Computed values

With DFT-r2SCAN, we obtain for NbW2Mo (Immm) a unit cell volume of 130.2 Å³ and a number of atoms in the cell of 8.
Calculations on NaMn2O4 (R-3m) with DFT-r2SCAN yield a unit cell volume (hexagonal axes) of 459.5 Å³ and a number of atoms in the cell of 42.